DFT results

formula & case & theory & median mean free path of heat-carrying phonons [nm] & thermal-conductivity-weighted median phonon group velocity [km/s] & median phonon scattering time for heat-carrying modes [ps] \\
\hline
tetragonal Tm$_2$Ge$_2$O$_7$ & T/K = 300 & DFT (r2SCAN) & 51 & 2.6 & 15 \\